Simulation summary

- Ba₂ReO₅ [Pnma]: DFT (r2SCAN) total spin moment 0.00 μB per formula unit
- ScV2Al20 [Fd-3m]: BEEF-vdW total spin moment 0.00 μB per formula unit
- Mg7Ge2Bi2 [R-3m]: hybrid DFT (HSE06) total spin moment 0.00 μB per formula unit
- Gd3Si5B [P-62m]: DFT (PBE) total spin moment 0.00 μB per formula unit
- NaCaRuGe₂ [C2/m]: DFT (r2SCAN) total spin moment 0.00 μB per formula unit
- ZrTi₄N₅ [R3̄m]: DFT (PBE) total spin moment 0.00 μB per formula unit
- Ti5Ge3 [I4/mcm]: DFT (r2SCAN) total spin moment 0.00 μB per formula unit
- LiBa2TiO6 [Fm-3m]: DFT (r2SCAN) (remark: doubtful: two programs disagree under PBEsol; another spin order may be lower) total spin moment 3.0 μB per formula unit
- Re₃OsN [P6̄m2]: DFT (r2SCAN) total spin moment 0.00 μB per formula unit
- Th₂PtC₂ [I4/mmm]: DFT (PBE) total spin moment 0.00 μB per formula unit
- antiperovskite Ba₃SnO: DFT (r2SCAN) total spin moment 0.00 μB per formula unit
- CaCuMnGe2 [I-4m2]: PBEsol+SOC (remark: other calculations of this phase find no net moment) total spin moment 3.39 μB per formula unit
- Th₂Rh₂Pt₄Ga [C2/m]: DFT (r2SCAN) total spin moment 0.00 μB per formula unit
- BiAuTe [P2₁3]: DFT (r2SCAN) total spin moment 0.00 μB per formula unit
- TaVSi3C5 [Cm]: EV93 (remark: another spin order may be lower) total spin moment 0.68 μB per formula unit
- KOsO3 [Pm-3m]: r2SCAN+rVV10 total spin moment 0.00 μB per formula unit
- NaRhF5 [C2/c]: DFT (r2SCAN) total spin moment 0.00 μB per formula unit
- Mn₂GaCr₃O₈ [R3̄m]: r2SCAN+U total spin moment 1.00 μB per formula unit
- FeRuO₄ [I4₁md]: r2SCAN+U total spin moment 0.00 μB per formula unit
- TiPtTe₄ [P2/m]: vdW-DF-cx total spin moment 0.05 μB per formula unit
- Na₂TiS₃ [Imm2]: r2SCAN+rVV10 total spin moment 0.00 μB per formula unit
- Ir₅Co [P4/mmm]: DFT (PBEsol) (remark: another spin order may be lower) total spin moment 1.29 μB per formula unit
- Li2BaSrSb2 [Pmc21]: DFT (r2SCAN) total spin moment 0.00 μB per formula unit
- CaFeSi₂O₆ [C2/c]: rVV10 total spin moment 4.0 μB per formula unit